DFT results

| crystal | space group | experiment | theory | result |
|---|---|---|---|---|
| wurtz-kesterite Li2ZnSnS4 | - | - | DFT (r2SCAN) | n-type DOS effective mass 0.46 m₀; conduction band effective density of states Nc at room temperature 7.7e+18 cm^-3; splitting between the lowest and second-lowest conduction bands 0.31 eV; hole mass 1.4 m₀; hole DOS mass mdh 1.7 m₀; VB effective density of states at room temperature 5.5e+19 cm^-3 |
| tetragonal LaPuO2Te | No. 107 | - | DFT (r2SCAN) | n-type DOS effective mass 3.4 m₀; conduction band effective density of states Nc at room temperature 1.6e+20 cm^-3; energy offset of the next same-spin conduction band 0.05 eV; spin splitting between the conduction band edges 1.01 eV; hole mass 8.0 m₀; hole DOS mass mdh 11 m₀ |
| monoclinic ZnFe2(AsO4)2(OH)2 | No. 14 | - | r2SCAN+U | n-type DOS effective mass 27 m₀; conduction band effective density of states Nc at room temperature 3.4e+21 cm^-3; energy offset of the next same-spin conduction band 0.00 eV; hole mass 8.2 m₀; hole DOS mass mdh 11 m₀; VB effective density of states at room temperature 8.6e+20 cm^-3 |
| monoclinic Tb2Cu(SO4)2(OH)4 | No. 14 | - | DFT (r2SCAN) | n-type DOS effective mass 7.9 m₀; conduction band effective density of states Nc at room temperature 5.5e+20 cm^-3; energy offset of the next same-spin conduction band 3.23 eV; hole mass 11 m₀; hole DOS mass mdh 7.7 m₀; VB effective density of states at room temperature 5.4e+20 cm^-3 |
| monoclinic Rb3La2InS6 | No. 12 | - | r2SCAN+rVV10 | n-type DOS effective mass 2.7 m₀; conduction band effective density of states Nc at room temperature 1.1e+20 cm^-3; splitting between the lowest and second-lowest conduction bands 0.83 eV; hole mass 2.9 m₀; hole DOS mass mdh 3.8 m₀; VB effective density of states at room temperature 1.8e+20 cm^-3 |
| Fe2P-type BaI2 | - | - | r2SCAN+rVV10 | n-type DOS effective mass 0.54 m₀; conduction band effective density of states Nc at room temperature 9.9e+18 cm^-3; splitting between the lowest and second-lowest conduction bands 0.75 eV; hole mass 1.7 m₀; hole DOS mass mdh 9.2 m₀; VB effective density of states at room temperature 7e+20 cm^-3 |
| LiBaP | P63/mmc | - | r2SCAN+rVV10 | n-type DOS effective mass 1.3 m₀; conduction band effective density of states Nc at room temperature 3.7e+19 cm^-3; splitting between the lowest and second-lowest conduction bands 0.26 eV; hole mass 0.60 m₀; hole DOS mass mdh 0.82 m₀; VB effective density of states at room temperature 1.9e+19 cm^-3 |
| CsTlPaCl6 | P-31c | - | r2SCAN+rVV10 | n-type DOS effective mass 7.9 m₀; conduction band effective density of states Nc at room temperature 5.6e+20 cm^-3; energy offset of the next same-spin conduction band 0.00 eV; spin splitting between the conduction band edges 0.18 eV; hole DOS mass mdh 21 m₀; VB effective density of states at room temperature 2.4e+21 cm^-3 |
| C20H24Mo2N2O8 | P-1 | - | r2SCAN+rVV10 | n-type DOS effective mass 5.8 m₀; conduction band effective density of states Nc at room temperature 3.5e+20 cm^-3; splitting between the lowest and second-lowest conduction bands 0.27 eV; hole DOS mass mdh 23 m₀; VB effective density of states at room temperature 2.8e+21 cm^-3; splitting of the top two valence bands 0.30 eV |
| monoclinic RbEuW2O8 | No. 15 | - | DFT (r2SCAN) | n-type DOS effective mass 11 m₀; conduction band effective density of states Nc at room temperature 8.6e+20 cm^-3; energy offset of the next same-spin conduction band 0.01 eV; hole mass 6.8 m₀; hole DOS mass mdh 5.5 m₀; VB effective density of states at room temperature 3.3e+20 cm^-3 |
| trigonal LaHfSbO6 | No. 163 | - | DFT (r2SCAN) | n-type DOS effective mass 0.72 m₀; conduction band effective density of states Nc at room temperature 1.5e+19 cm^-3; splitting between the lowest and second-lowest conduction bands 0.09 eV; hole mass 5.3 m₀; hole DOS mass mdh 7.9 m₀; VB effective density of states at room temperature 5.6e+20 cm^-3 |
| monoclinic Mg3PtO2(BO3)2 | No. 12 | - | DFT (r2SCAN) | n-type DOS effective mass 17 m₀; conduction band effective density of states Nc at room temperature 1.7e+21 cm^-3; splitting between the lowest and second-lowest conduction bands 0.34 eV; hole mass 2.7 m₀; hole DOS mass mdh 4.2 m₀; VB effective density of states at room temperature 2.2e+20 cm^-3 |
| BaY2PdSe4 | Cmcm | - | r2SCAN+rVV10 | n-type DOS effective mass 1.4 m₀; conduction band effective density of states Nc at room temperature 4.1e+19 cm^-3; splitting between the lowest and second-lowest conduction bands 0.00 eV; hole mass 1.0 m₀; hole DOS mass mdh 1.2 m₀; VB effective density of states at room temperature 3.4e+19 cm^-3 |
| tetragonal SrCaSe2 | No. 123 | - | r2SCAN+rVV10 | n-type DOS effective mass 0.99 m₀; conduction band effective density of states Nc at room temperature 2.5e+19 cm^-3; splitting between the lowest and second-lowest conduction bands 0.00 eV; hole mass 0.78 m₀; hole DOS mass mdh 1.6 m₀; VB effective density of states at room temperature 4.9e+19 cm^-3 |
| β-GaSe | P63/mmc | hole mass 0.2 m_e (hexagonal, along c) | r2SCAN+rVV10 | n-type DOS effective mass 0.60 m₀; conduction band effective density of states Nc at room temperature 1.2e+19 cm^-3; splitting between the lowest and second-lowest conduction bands 0.03 eV; hole mass 0.38 m₀; hole DOS mass mdh 0.73 m₀; VB effective density of states at room temperature 1.6e+19 cm^-3 |
| triclinic Zn3Fe9(PO4)8 | No. 2 | - | r2SCAN+U | n-type DOS effective mass 0.52 m₀; conduction band effective density of states Nc at room temperature 9.4e+18 cm^-3; energy offset of the next same-spin conduction band 0.10 eV; spin splitting between the conduction band edges 0.02 eV; hole DOS mass mdh 25 m₀; VB effective density of states at room temperature 3.2e+21 cm^-3 |